Calculated properties

## (110) cubic Mn₂Al₃ surface (space group P4₁32, #213), outermost layer 2 Al, subsurface Al and, on the other side, outermost layer Al, subsurface 2 Al
DFT-r2SCAN results
mean surface energy: 1.51 J/m²
mean tensile surface stress averaged over directions: 0.9 N/m

## (101) orthorhombic Ta₃W surface (space group Immm, #71), outermost layer Ta, subsurface Ta and Ta and, on the other side, outermost layer W, subsurface Ta
DFT-r2SCAN results
mean surface energy: 3.19 J/m²
mean tensile surface stress averaged over directions: 2.8 N/m

## Y3Mg2RhIr2In (space group Amm2), (011) surface, ending in Y over Ir
DFT-r2SCAN results
mean surface energy: 1.30 J/m²
mean tensile surface stress averaged over directions: 0.6 N/m

## (001) orthorhombic Dy₃Cu₄Sn₄ surface (space group Immm, #71), outermost layer Dy, subsurface 2 Cu and, on the other side, outermost layer DySn₂, subsurface Dy
DFT-r2SCAN results
mean surface energy: 1.31 J/m²
mean tensile surface stress averaged over directions: 1.0 N/m

## NdFe3(BO3)4 (space group R32), (10-11) surface, ending in O over O and B and, on the other side, ending in O over O and Fe
r2SCAN+U results
mean surface energy: 0.85 J/m²
filled surface states above valence top: 0.71 eV
mean tensile surface stress averaged over directions: 2.2 N/m

## (001) monoclinic Y₂NiAlO₆ surface (space group P2₁/c, #14), outermost layer a half-occupied layer of O, subsurface NiAl and, on the other side, outermost layer a half-occupied layer of O, subsurface Y₂O₂
r2SCAN+U results
mean surface energy: 1.66 J/m²
mean tensile surface stress averaged over directions: 1.3 N/m

## (101) tetragonal YCr₂Si₂ surface (space group I4/mmm, #139), outermost layer Cr, subsurface Si and, on the other side, outermost layer Y, subsurface Cr
DFT-r2SCAN results
mean surface energy: 1.98 J/m²
mean tensile surface stress averaged over directions: -0.1 N/m

## (001) tetragonal tetrapalladium sulfide surface (space group P4̄2₁c, #114), outermost layer S, subsurface 2 Pd and, on the other side, outermost layer 2 Pd, subsurface 2 Pd
DFT-r2SCAN results
mean surface energy: 1.28 J/m²
mean tensile surface stress averaged over directions: 1.1 N/m

## (001) orthorhombic CaLaIr₂Ga surface (space group Imm2, #44), outermost layer Ca, subsurface Ir₂Ga and, on the other side, outermost layer La, subsurface Ir₂Ga
DFT-r2SCAN results
mean surface energy: 0.88 J/m²
mean tensile surface stress averaged over directions: 1.9 N/m

## LaAl2Ge2 (space group P-3m1), (10-10) surface, ending in La over AlGe and, on the other side, ending in AlGe over AlGe
DFT-r2SCAN results
mean surface energy: 0.97 J/m²
mean tensile surface stress averaged over directions: 0.7 N/m

## (011̄20) rhombohedral CdGa₄P₄S surface (space group R3m, #160), outermost layer S, subsurface CdGa₄P₄ and, on the other side, outermost layer CdGa₄P₄, subsurface S
DFT-r2SCAN results
mean surface energy: 0.81 J/m²
empty surface states below conduction bottom: 0.57 eV
mean tensile surface stress averaged over directions: 0.4 N/m

## Fe14GaGe (space group Cmmm), (110) surface, ending in Fe3Ge over 4 Fe and, on the other side, ending in 4 Fe over Fe3Ga
DFT-r2SCAN results
mean surface energy: 2.27 J/m²
mean tensile surface stress averaged over directions: 1.7 N/m